We ran r2SCAN+rVV10 on CsSrBr3 (space group Cmcm) and found that its density is 4.02 g/cm³, its energy above competing phases is 14 meV/atom and its cohesive energy is 3.72 eV/atom. When KZnAs (space group P63/mmc) is calculated with DFT (r2SCAN), the density is 3.78 g/cm³. We ran DFT (r2SCAN) on SrGaTaO5 (space group C2/c) and found that its density is 6.36 g/cm³, its energy above competing phases is -5 meV/atom and its cohesive energy is 6.30 eV/atom. When (C3N3Cl3)(Cl2)2 (space group Cm) is calculated with PBE+D3, the density is 1.99 g/cm³. Experimentally, MoCl3 (phase not stated) has a density of 3.714 g/cm³ (298 K). When MoCl3 (space group C2/c) is calculated with r2SCAN+rVV10, the density is 3.71 g/cm³, the energy above competing phases is -87 meV/atom and the cohesive energy is 3.75 eV/atom. When Hg3MnTe4 (space group P-43m) is calculated with DFT (r2SCAN), the density is 7.03 g/cm³, the energy above competing phases is 6 meV/atom and the cohesive energy is 2.00 eV/atom. When Cs2CaHgBr6 (space group Fm-3m) is calculated with r2SCAN+rVV10, the density is 4.64 g/cm³, the energy above competing phases is 25 meV/atom and the cohesive energy is 3.04 eV/atom. When RbMgSb (space group P4/nmm) is calculated with r2SCAN+rVV10, the density is 3.83 g/cm³, the energy above competing phases is -116 meV/atom and the cohesive energy is 2.55 eV/atom. When SnSO4 (Pnma) is measured, the density is 4.15 g/cm³. When SnSO4 (space group Pnma) is calculated with DFT (r2SCAN), the density is 3.99 g/cm³, the energy above competing phases is 45 meV/atom and the cohesive energy is 4.39 eV/atom. Experimentally, Sb2O3 (Pccn) has a density of 5.829 g/cm³ (valentinite, 298 K, X-ray cell volume). Experimentally, Sb2O3 (phase not stated) has a cohesive energy of 4.14 eV per atom (heats of formation). When Sb2O3 (space group Pccn) is calculated with r2SCAN+rVV10, the density is 5.94 g/cm³, the energy above competing phases is -35 meV/atom and the cohesive energy is 4.28 eV/atom. We ran r2SCAN+U on PbFeO3 (space group Pnma) and found that its density is 8.68 g/cm³, its energy above competing phases is 110 meV/atom and its states at Fermi level is 0.32 per eV per atom. When Tl2CoPdCl6 (space group P4/mmm) is calculated with r2SCAN+U+rVV10, the density is 5.59 g/cm³ and the energy above competing phases is 20 meV/atom. Experiment gives SbF3 (Ama2) a cohesive energy of 3.66 eV per atom (heats of formation). Experiment gives SbF3 (orthorhombic, Ama2) a density of 4.379 g/cm³ (294 K). When SbF3 (space group R3m) is calculated with r2SCAN+rVV10, the density is 4.69 g/cm³, the energy above competing phases is 7 meV/atom and the cohesive energy is 3.87 eV/atom. When Ba2TiRuO6 (space group Fm-3m) is calculated with DFT (r2SCAN), the density is 6.758 g/cm³, the mean distance to the nearest neighbour is 2.155 Å, the lattice constant a is 7.993 Å and the mean distance from the Ba site to its 12 nearest neighbours is 2.826 Å. We ran DFT (r2SCAN) on La2CoO2Se2 (space group P42/nmc) and found that its density is 6.13 g/cm³, its energy above competing phases is 2 meV/atom and its cohesive energy is 5.84 eV/atom. When SrPb(CO3)2 (space group Cm) is calculated with DFT (r2SCAN), the density is 5.30 g/cm³, the energy above competing phases is 24 meV/atom and the cohesive energy is 5.64 eV/atom. We ran r2SCAN+rVV10 on In6RhCl3 (space group R-3c) and found that its density is 5.23 g/cm³, its energy above competing phases is 209 meV/atom, its cohesive energy is 3.12 eV/atom and its states at Fermi level is 0.09 per eV per atom. We ran DFT (r2SCAN) on Y12Ga7 (space group Im-3) and found that its density is 5.07 g/cm³, its energy above competing phases is 131 meV/atom, its cohesive energy is 4.12 eV/atom and its states at Fermi level is 0.70 per eV per atom. We ran DFT (r2SCAN) on KAg2TaS4 (space group I-42m) and found that its density is 4.67 g/cm³, its energy above competing phases is 30 meV/atom and its cohesive energy is 4.16 eV/atom. We ran r2SCAN+U on Cs2NiPdF6 (space group Fm-3m) and found that its density is 5.79 g/cm³ and its energy above competing phases is 25 meV/atom. We ran r2SCAN+rVV10 on TlSnF3 (space group Cc) and found that its density is 6.63 g/cm³, its energy above competing phases is 21 meV/atom and its cohesive energy is 3.93 eV/atom. We ran DFT (r2SCAN) on LiCa4C6N3 (space group R3m) and found that its density is 2.56 g/cm³ and its cohesive energy is 5.60 eV/atom. We ran DFT-PBE on KBiMn2O6 (space group Ima2) and found that its density is 5.95 g/cm³, its energy above competing phases is 188 meV/atom, its cohesive energy is 4.42 eV/atom and its states at Fermi level is 0.49 per eV per atom. When AlCu (η, C2/m) is measured, the density is 5.31 g/cm³. We ran DFT-PBEsol on AlCu (space group P63/mmc) and found that its density is 5.018 g/cm³, its mean distance to the nearest neighbour is 2.478 Å, its lattice constant a is 3.745 Å, its lattice constant c is 4.934 Å and its mean distance from the Al site to its 6 nearest neighbours is 2.489 Å.